## hexagonal Mg3Ir [No. 185]
r²SCAN results
plasma energy: 4.5 eV
root mean square Fermi speed: 0.65 ×10⁶ m/s
coupling weighted logarithmic mean phonon energy: 13 meV
coupling weighted root mean square phonon energy: 20 meV
lambda times mean square phonon energy: 96 meV²
phonon energy below which half of lambda lies: 11 meV

## hexagonal Mg2Tl [No. 189]
r²SCAN results
plasma energy (a): 4.1 eV
plasma energy (c): 7.0 eV

## rhombohedral Nb3N2 [No. 167]
r²SCAN results
plasma energy: 3.9 eV
root mean square Fermi speed: 0.37 ×10⁶ m/s
states of both spins at Fermi level: 0.54 per eV per atom
electron phonon coupling lambda: 0.71
transport electron phonon coupling: 0.71
phonon energy below which half of the transport coupling lies: 24 meV

## tetragonal La2NiPt3Si4 [No. 115]
PBEsol + spin-orbit coupling results
plasma energy (a): 4.6 eV
plasma energy (c): 2.1 eV

## orthorhombic TaW [No. 74]
r²SCAN results
plasma energy (a): 7.2 eV
plasma energy (b): 7.0 eV
plasma energy (c): 5.7 eV

## tetragonal LaIr2GeSi [No. 107]
r²SCAN results
plasma energy: 4.1 eV
root mean square Fermi speed: 0.63 ×10⁶ m/s
coupling weighted logarithmic mean phonon energy: 17 meV
coupling weighted root mean square phonon energy: 22 meV
lambda times mean square phonon energy: 120 meV²
phonon energy below which half of lambda lies: 15 meV

## fluorite-type CoSi2
r²SCAN results
plasma energy: 6.6 eV
root mean square Fermi speed: 0.80 ×10⁶ m/s
states of both spins at Fermi level: 0.32 per eV per atom
electron phonon coupling lambda: 0.39
transport electron phonon coupling: 0.38
phonon energy below which half of the transport coupling lies: 33 meV
experiment: plasma energy = 5.8 eV (optical)

## Heusler YCu2In
r²SCAN results
plasma energy: 5.0 eV
root mean square Fermi speed: 0.70 ×10⁶ m/s
coupling weighted logarithmic mean phonon energy: 11 meV
coupling weighted root mean square phonon energy: 13 meV
lambda times mean square phonon energy: 65 meV²
phonon energy below which half of lambda lies: 11 meV

## tetragonal LaIrP [No. 109]
r²SCAN results
plasma energy: 3.2 eV
root mean square Fermi speed: 0.40 ×10⁶ m/s
coupling weighted logarithmic mean phonon energy: 13 meV
coupling weighted root mean square phonon energy: 17 meV
lambda times mean square phonon energy: 250 meV²
phonon energy below which half of lambda lies: 11 meV

## orthorhombic Ba2CuAu [No. 26]
r²SCAN results
plasma energy (a): 2.6 eV
plasma energy (b): 2.4 eV
plasma energy (c): 2.2 eV

## hexagonal Ca2VIr3 [No. 194]
r²SCAN results
plasma energy: 3.8 eV
root mean square Fermi speed: 0.39 ×10⁶ m/s
coupling weighted logarithmic mean phonon energy: 15 meV
coupling weighted root mean square phonon energy: 17 meV
lambda times mean square phonon energy: 140 meV²
phonon energy below which half of lambda lies: 14 meV

## tetragonal LiRuSn4 [No. 140]
r²SCAN results
plasma energy (a): 3.0 eV
plasma energy (c): 4.8 eV

## hexagonal Ca6RhAg2 [No. 189]
r²SCAN results
plasma energy: 2.6 eV
root mean square Fermi speed: 0.42 ×10⁶ m/s
states of both spins at Fermi level: 0.43 per eV per atom
electron phonon coupling lambda: 0.15
transport electron phonon coupling: 0.16
phonon energy below which half of the transport coupling lies: 8.2 meV

## B11 TiAu [P4/nmm]
r²SCAN results
plasma energy: 4.1 eV
root mean square Fermi speed: 0.46 ×10⁶ m/s
states of both spins at Fermi level: 0.50 per eV per atom
electron phonon coupling lambda: 0.24
transport electron phonon coupling: 0.24
phonon energy below which half of the transport coupling lies: 15 meV

## hexagonal LaPtIn [No. 189]
r²SCAN results
plasma energy: 3.2 eV
root mean square Fermi speed: 0.35 ×10⁶ m/s
coupling weighted logarithmic mean phonon energy: 9.8 meV
coupling weighted root mean square phonon energy: 11 meV
lambda times mean square phonon energy: 75 meV²
phonon energy below which half of lambda lies: 9.9 meV

## L12 MnPd3 [No. 221]
GGA-PBEsol results
plasma energy (carriers by spin, each): 2.8 eV
states at Fermi level (carriers by spin, each): 0.49 per eV per atom
electron phonon coupling lambda (carriers by spin, each): 0.24
transport electron phonon coupling (carriers by spin, each): 0.25

## tetragonal Zr2GeSiTe2 [No. 115]
r²SCAN results
plasma energy: 3.4 eV
root mean square Fermi speed: 0.70 ×10⁶ m/s
coupling weighted logarithmic mean phonon energy: 20 meV
coupling weighted root mean square phonon energy: 25 meV
lambda times mean square phonon energy: 120 meV²
phonon energy below which half of lambda lies: 24 meV

## cubic Li2AgAl [No. 216]
r²SCAN results
plasma energy: 7.8 eV
root mean square Fermi speed: 1.08 ×10⁶ m/s
states of both spins at Fermi level: 0.31 per eV per atom
electron phonon coupling lambda: 0.37
transport electron phonon coupling: 0.37
phonon energy below which half of the transport coupling lies: 21 meV

## Ti2Ir3In2 [R-3m]
r²SCAN results
plasma energy: 3.7 eV
root mean square Fermi speed: 0.48 ×10⁶ m/s
states of both spins at Fermi level: 0.38 per eV per atom
electron phonon coupling lambda: 0.25
transport electron phonon coupling: 0.24
phonon energy below which half of the transport coupling lies: 14 meV

## rhombohedral Rh3Te8 [No. 148]
r²SCAN results
plasma energy: 2.4 eV
root mean square Fermi speed: 0.42 ×10⁶ m/s
coupling weighted logarithmic mean phonon energy: 13 meV
coupling weighted root mean square phonon energy: 15 meV
lambda times mean square phonon energy: 81 meV²
phonon energy below which half of lambda lies: 13 meV

## tetragonal Sr2Rh4ZnAs3 [No. 115]
r²SCAN results
plasma energy: 3.6 eV
root mean square Fermi speed: 0.42 ×10⁶ m/s
coupling weighted logarithmic mean phonon energy: 12 meV
coupling weighted root mean square phonon energy: 15 meV
lambda times mean square phonon energy: 140 meV²
phonon energy below which half of lambda lies: 12 meV

## hcp Zn [No. 194]
r²SCAN results
plasma energy (a): 8.6 eV
plasma energy (c): 11 eV
experiment: plasma energy = 10 eV

## orthorhombic Sc5AsSe4 [No. 71]
r²SCAN results
plasma energy: 5.2 eV
root mean square Fermi speed: 0.62 ×10⁶ m/s
coupling weighted logarithmic mean phonon energy: 15 meV
coupling weighted root mean square phonon energy: 18 meV
lambda times mean square phonon energy: 190 meV²
phonon energy below which half of lambda lies: 15 meV

## orthorhombic ZrP2 [No. 62]
r²SCAN results
plasma energy: 2.3 eV
root mean square Fermi speed: 0.53 ×10⁶ m/s
coupling weighted logarithmic mean phonon energy: 25 meV
coupling weighted root mean square phonon energy: 29 meV
lambda times mean square phonon energy: 150 meV²
phonon energy below which half of lambda lies: 30 meV